Calculated properties

## C6H11Cl3O2 (space group P21/c), at 2 GPa
r2SCAN+D3(BJ) results
calculated min. direct gap: 5.976 eV